Calculated properties

* LaZnIn (space group P63mc), Cd substituting for Zn, 1 in 8: PBEsol electronic density of states near the Fermi level (within about 0.4 eV) 0.399 states/eV per atom
* Ni₂Sn₂Sb (space group P1̄, #2): HSE06 electronic density of states near the Fermi level (within about 0.4 eV) 0.334 states/eV per atom
* NbWB₂ (space group Amm2, #38): r2SCAN electronic density of states near the Fermi level (within about 0.4 eV) 0.338 states/eV per atom
* Ca₂Au₄Ga₃Sn (space group C222, #21): r²SCAN+SOC electronic density of states near the Fermi level (within about 0.4 eV) 0.375 states/eV per atom
* Ti6C2NO3 (space group C2/m): LDA electronic density of states near the Fermi level (within about 0.4 eV) 0.408 states/eV per atom
* Nb₅V₅Cr₂ (space group Pmma, #51), 2 + 2 superlattice: PBEsol electronic density of states near the Fermi level (within about 0.4 eV) 1.199 states/eV per atom
* Y₅Ge₂O₁₂ (space group C2/m, #12), -3.6% uniaxial strain along [100], other dimensions held: PBEsol electronic density of states near the Fermi level (within about 0.4 eV) 0.658 states/eV per atom, E_strain 16.09 meV/atom, uniaxial stress σ (positive in tension) -11.46 GPa
* MgCoZn₄O₆ (space group P3, #143): LDA electronic density of states near the Fermi level (within about 0.4 eV) 0.262 states/eV per atom, spin polarisation of the electronic states near the Fermi level -95.14 %, maximum local spin moment 2.500 Bohr magnetons
* face-centered cubic Pd: HSE12s electronic density of states near the Fermi level (within about 0.4 eV) 1.405 states/eV per atom
* V3Nb3Ge2Si (space group P-62m), no spin: r2SCAN electronic density of states near the Fermi level (within about 0.4 eV) 0.997 states/eV per atom, energy relative to the ferromagnetically initialized configuration 174.6 meV per V atom
* LaPd₄Sn₂ (space group I4/mcm, #140): r²SCAN+D3(BJ)-ATM electronic density of states near the Fermi level (within about 0.4 eV) 0.461 states/eV per atom
* Ba₄Ag₂O (space group P2₁/m, #11): PBEsol electronic density of states near the Fermi level (within about 0.4 eV) 0.709 states/eV per atom, VRH shear modulus G 7.41 GPa, Hill-averaged Young's modulus 19.52 GPa, νH 0.317, longitudinal sound speed in the polycrystalline material 2.351 km s⁻¹, speed of sound (shear waves, polycrystal) 1.217 km s⁻¹
* L12 Pt₃In (space group Pm3̄m, #221), germanium atom occupying a platinum lattice site (Ge(Pt)), 1 in 24: PBEsol electronic density of states near the Fermi level (within about 0.4 eV) 0.505 states/eV per atom
* Ir₂Ga₅ (space group C2/c, #15), -2% uniaxial strain along [010]: PBEsol electronic density of states near the Fermi level (within about 0.4 eV) 0.191 states/eV per atom, E_strain 3.685 meV/atom, uniaxial stress σ (positive in tension) -3.702 GPa
* Nb2Pd3 (space group Fmmm): PBEsol electronic density of states near the Fermi level (within about 0.4 eV) 0.729 states/eV per atom
* CsCl-type RhIn: BLYP electronic density of states near the Fermi level (within about 0.4 eV) 0.512 states/eV per atom